Computed values

1. ScSb3Se2Te4 (R3m): PET-OMat-S+D3(BJ) (machine-learned potential) unit-cell volume (hexagonal axes, 30 atoms) 876.1 Å³
2. La2Y3PdPt intermetallic (P-1): OFR2 unit-cell volume 386.3 Å³, number of atoms in the cell 14
3. Li2P3 (C2/m): PBE+D3(BJ) unit-cell volume 358.3 Å³, number of formula units Z 4, volume per atom 17.91 Å³
4. MnRh5In4 (P4/mmm): PET-OMat-S (machine-learned potential) unit-cell volume (Z = 1) 163.9 Å³